Computed values

r²SCAN predicts that orthorhombic Ba2In2O5 (Pmm2, no. 25) has a square root of the a-axis mean-square displacement of O at 298 K of 0.097 Å, an rms displacement of O along the b axis at 298 K of 0.096 Å and a square root of the c-axis mean-square displacement (MSD) of O at 298 K of 0.119 Å.
r²SCAN gives orthorhombic NaNb3O8 (Ibam, no. 72) an avg. on-site spring constant k of Na of 37 N/m, an avg. on-site spring constant k of Nb of 479 N/m and an avg. on-site spring constant k of O of 235 N/m.
r²SCAN predicts that monoclinic TlBSe3 (Cc, no. 9) (remark: signs depend on the cell's orientation) has a linear EO (Pockels) coefficient r42 of -0.93 pm/V, a linear EO (Pockels) coefficient r23 of 0.74 pm/V, a linear EO (Pockels) coefficient r53 of -0.23 pm/V and a linear EO (Pockels) coefficient r21 of -0.22 pm/V.
r²SCAN predicts that rock-salt TmAs (Fm-3m) (remark: metallic, and in good metals electrons carry most of the heat) has a B/G ratio of 1.38, a speed of sound (longitudinal) of 4.44 km s⁻¹, a transverse speed of sound of 2.70 km s⁻¹, a Debye velocity of 2.98 km s⁻¹, a θD of 310 K and a κ_min of 0.67 W m-1 K-1.
PET-OMat-S (machine-learned potential) predicts that tetragonal AgCu2I4 (I-4, no. 82) has a frequency of the lowest Γ-point optical mode (negative values denote imaginary frequencies) of 37.66 cm⁻¹.
r²SCAN gives tetragonal Sc2PdAg (P4/mmm, no. 123) a bulk resistivity at room temperature of 17.2 μΩ·cm.
r²SCAN+U predicts that monoclinic CaFeP2O7 (P2_1/c, no. 14) has a principal EFG component Vzz at the Ca site of 0.92 ×10²¹ V/m², a calcium electric field gradient (EFG) asymmetry parameter of 0.83, an absolute value of the nuclear quadrupole coupling constant of calcium of 0.911 MHz, a max. NQR freq. (Ca) of 0.181 MHz, a principal EFG component Vzz at the Fe site of 14.8 ×10²¹ V/m² and an iron electric field gradient (EFG) asymmetry parameter of 0.38.
r²SCAN+rVV10 predicts that a Nb2O5(001)/CuInSe2(110) stack, lattice match 2 has a work of separation of 0.410 J/m^2, a minimum distance across the interface d_min of 2.19 Å and an interfacial dipole of 0.608 eV.
vdW-DF2 predicts that rhombohedral HfSeH2 (R3m, no. 160) (remark: without LO-TO splitting) has a highest phonon wavenumber at q = 0 (without LO–TO splitting) of 1326 cm⁻¹.
DD-r²SCANH with spin-orbit coupling gives trigonal InAl2Sb3 (P3m1, no. 156) a calculated band-gap energy of 1.31 eV.
r²SCAN gives a (110) slab of monoclinic Ca2Sb2O2Se3 (C2/m, no. 12) (Se-terminated, with SbO beneath) an outward relaxation of surface Se atoms relative to the slab center of -0.09 Å.
r²SCAN gives K-phase YSiO2N (C2/c, no. 15) a ΔEf of -2.88 eV atom⁻¹.